Computed values

Q: What does DFT-PBE give for Ge3 O8 Ti1 (#47)?
A: The unit cell volume is 120.2 Å³, the number of atoms in the cell is 12 and the volume per atom is 10.02 Å³.

Q: What does DFT-PBE give for Fe1 Pt1 Si4 (#166)?
A: The unit cell volume (hexagonal axes) is 260.8 Å³ and the number of atoms in the cell is 18.

Task: estimate the DFT-PBEsol result for AgSbTe (C2/c) (remark: doubtful: two programs disagree under PBEsol).
Answer: volume of the unit cell 641.9 Å³ and number of atoms in the cell 24

Task: estimate the DFT-PBE result for Hf1 N2 W1 (#187).
Answer: unit cell volume 43.81 Å³ and number of atoms in the cell 4

Q: What does optB86b-vdW give for F6 Sc1 Tl1 (#148)?
A: The unit-cell volume (hexagonal axes) is 356.9 Å³ and the number of atoms in the cell is 24.

Task: estimate the DFT-r2SCAN result for Ir1 La4 Ru1 (#65).
Answer: conventional cell volume (12 atoms) 394.8 Å³

Task: estimate the DFT-PBE result for Nb1 S4 Ti1 (#65).
Answer: volume of the unit cell (12 atoms) 242.9 Å³ and volume per atom 20.24 Å³

Q: What does DFT-r2SCAN give for Cs1 Ga2 O16 P5 (#7)?
A: The cell volume is 654.7 Å³, the number of formula units Z is 2 and the volume per atom is 13.64 Å³.

Task: estimate the DFT-PBEsol result for fluorite-type PtSn2.
Answer: conventional cell volume (Z = 4) 267.6 Å³ and volume per atom 22.30 Å³

Task: estimate the vdW-DF2 result for wolframite-type ferrous tungstate.
Answer: unit cell volume (12 atoms) 141.8 Å³ and volume per atom 11.82 Å³

Q: What does DFT-r2SCAN give for Ti3NbAs2 (I4mm)?
A: The unit cell volume is 193.2 Å³ and the number of formula units Z is 2.

Task: estimate the WC result for KMg4SbBi2 (P4/mmm).
Answer: cell volume (Z = 1) 248.7 Å³

Task: estimate the optB86b-vdW result for Br4 Na1 Y1 (#88).
Answer: unit cell volume 703.4 Å³ and number of formula units Z 4

Q: What does SevenNet-l3i5 (machine-learned potential) give for Al2 As4 Ga3 P1 (#160)?
A: The unit cell volume (hexagonal axes) is 691.6 Å³ and the number of atoms in the cell is 30.

Q: What does DFT-r2SCAN give for In1 Mg2 N1 S4 Zn2 (#156)?
A: The conventional cell volume (Z = 8) is 1442 Å³.

Task: estimate the DFT-r2SCAN result for La7 N32 Nb16 (#6).
Answer: conventional cell volume 701.2 Å³ and number of formula units Z 1

Q: What does AM05 give for aluminium antimonide (AlSb) (#216)?
A: The cell volume V is 237.6 Å³ and the number of formula units Z is 4.

Q: What does DFT-HSE06 give for C4 Ge1 Si5 (#119)?
A: The conventional cell volume is 237.4 Å³ and the number of atoms in the cell is 20.

Q: What does DFT-r2SCAN give for Ba1 Bi1 Se3 (#12)?
A: The cell volume V is 695.1 Å³ and the number of formula units Z is 4.

Task: estimate the r2SCAN+U result for CsTl2PuI6 (R3).
Answer: volume of the conventional unit cell (hexagonal axes) 1549 Å³ and number of formula units Z 3

Task: estimate the r2SCAN+SOC result for La3PSe2 (Immm).
Answer: unit cell volume (Z = 2) 339.1 Å³ and volume per atom 28.26 Å³

Q: What does r2SCAN+rVV10 give for C7H14ClNO6 (#2)?
A: The volume of the conventional unit cell is 521.4 Å³ and the number of formula units Z is 2.

Task: estimate the DFT-r2SCAN result for Fe1 Ru2 Si1 (#123).
Answer: conventional cell volume 50.40 Å³, number of atoms in the cell 4 and volume per atom 12.60 Å³

Task: estimate the r2SCAN+rVV10 result for CsBi(SO4)2 (P321).
Answer: cell volume V 199.9 Å³ and number of formula units Z 1